DFT results

tetragonal YZnNiSn2 (space group I-4m2) was studied in r²SCAN, where its theoretical electronic band gap equals 0.00 eV.
Within r2SCAN+rVV10, the point defect V_K (q = 0) in orthorhombic KP (space group P212121) (Wyckoff position 4a at (0.17, 0.34, 0.78), K-rich limit) is found to have a formation enthalpy of 1.59 eV.
tetragonal SrAgGaSn2 (space group I-4m2) was studied in r²SCAN, where its CIELAB lightness equals 80, its CIELAB a* equals -3, its CIELAB b* equals 1 and its C* (CIELAB color) equals 3.
Within r²SCAN, Ta4FeB (space group P4/mcc) is found to have an ωp of 2.00 eV, a root-mean-square Fermi velocity of 2.08 ×10⁵ m/s, a ρλ of 28.5 ×10⁻¹⁶ Ω m², a ħω_p,min of 1.62 eV, a ħω_p (max) of 2.59 eV and a resistivity scaling figure of merit ρλ for the best axis of 18.8 ×10⁻¹⁶ Ω m².
the hexagonal Zr5CoSb3 (0001) surface (space group P63/mcm) (terminated by a half layer of Zr2Co over Zr3Sb3) was studied in r²SCAN, where its work function Φ equals 3.34 eV.
Within r2SCAN+U shifted to the HSE06 gap, VOF (space group C2) is found to have a theoretical optical absorption onset relative to Eg of 0.01 eV, a direct optical absorption onset E_onset at 10 μm⁻¹ of 2.44 eV, a direct absorption coefficient at 589 nm of 0.00 per μm and an ideal PCE at 0.5 μm absorber thickness (direct transitions only) of 17.7 %.
Within AM05, orthorhombic K3AlP2 (space group Ibam) (ε_biax = +2.4% in the (001) plane) is found to have a theoretical electronic band gap of 0.81 eV.
Within r²SCAN, tetragonal Sr11Ca (space group P4/mmm) is found to have a bulk modulus B of 12.2 GPa.
Ca2TiNbO6 (space group P21/m) was studied in HSE, where its largest magnitude of the magnetisation integrated over one Ti-centred atomic sphere equals 0.65 μ_B.
Within r²SCAN, rhombohedral CaZrO3 (space group R-3) (temp. 600 K) is found to have a κ_lat of 5.0 W m-1 K-1, a kL (no isotope scattering) of 5.1 W m-1 K-1, a κ_lat (grain size 100 nm) of 3.7 W m-1 K-1, a thermal diffusivity α (lattice only) of 1.8 mm²/s, a CV of 2.84 MJ/(m³ K) and a heat-capacity-weighted anharmonic linewidth-to-frequency ratio in percent of 4.1.
Within r²SCAN, orthorhombic Mn5B6 (space group Cmmm) is found to have a shear modulus of 190 GPa and a Young modulus of 451 GPa.
cubic MgZrPdCu (space group F-43m) was studied in r²SCAN, where its imaginary dielectric function ε2 (interband only) at 3 eV equals 9.1 and its imaginary dielectric function ε2 (interband only) at 5 eV equals 9.8.
orthorhombic MoPtSi (space group Pnma) was studied in r²SCAN, where its absorption cross section per particle volume (C_abs/V) for a small sphere immersed in water, 400 to 700 nm equals 12 μm²/μm³ and its absorption cross section per particle volume (C_abs/V) for a small sphere immersed in water, 700 to 1350 nm equals 4.4 μm²/μm³.
Within r²SCAN, orthorhombic Na4Mg2Zn2Sb3As (space group Fmm2) is found to have a harmonic average of the effective mass of holes over crystal directions of 0.223 m_e and a highest phonon frequency at q = 0 for the cell used in the calculation of 289.1 cm^-1.
Within r2SCAN+U, rhombohedral CsCr(CO3)2 (space group R-3) is found to have a μ_Cr of 2.47 μ_B.
Within r²SCAN, rhombohedral Na4Np3TcN8 (space group R-3m) is found to have an unsigned on-site spin magnetic moment (Np, w/ SOC) of 1.69 μ_B and an unsigned on-site spin magnetic moment (Tc, w/ SOC) of 1.58 μ_B.
tetragonal NbBO4 (space group I41/amd) was studied in r²SCAN, where its convex hull distance ΔE_hull equals 0.0 meV/atom, its cohesive energy per atom equals 6.80 eV/atom and its theoretical density equals 5.23 g/cm3. In experiments on it, the density is 5.27 g/cm³ (zircon type, X-ray density).
Within r2SCAN+rVV10, against HSE06's band edges, the point defect C_i in monoclinic As2Te3 is found to have a donor ionization energy of 0.50 eV and a distance of the deepest charge transition level from the closer band edge of 0.26 eV.
orthorhombic Cd2MgSbBi (space group Cmc21) was studied in HSE, where its theoretical electronic band gap equals 0.00 eV.
Within r²SCAN, rhombohedral Ba2PtCuZn6 (space group R-3m) is found to have a K0 of 62 GPa.
Within r²SCAN, cubic BaSr3Au (space group Pm-3m) is found to have a mean Bader atomic volume of barium of 57.5 Å^3, a mean Bader atomic volume of strontium of 40.8 Å^3 and a mean Bader atomic volume of gold of 64.5 Å^3.
Within r2SCAN+U, Fr2PuO2Cl4 (space group C2/m) is found to have a convex hull distance ΔE_hull of 0.0 meV/atom and a theoretical density of 5.09 g/cm3.
Within r2SCAN+rVV10, a tetragonal NbO2(100)/hexagonal MoSe2(0001) junction is found to have an ideal work of separation of 0.31 J/m2, a d_min (film–substrate) of 3.00 Å and a dipole-induced potential shift at the interface of -0.10 eV.
Within r2SCAN + spin-orbit coupling, hole carriers in stannite Cu2MgSnSe4 (remark: The undoped crystal's own electrons and holes change the coefficient by 10 μV/K or more up to 10¹⁸ per cm³ at 300 K, up to 10¹⁹ at 600 K and up to 10²⁰ at 900 K, and the second set's often at heavier doping and lower temperature too. Those values, of which some even have their sign reversed, hang on the gap, and on giving electrons and holes the same relaxation time. r2SCAN usually makes a gap too narrow. HSE06 gives these bands a gap of 0.91 eV) is found to have a maximum S²σ/τ at room temperature for abs(S) ≥ 100 μV/K of 15 ×10¹⁰ W/(m K² s).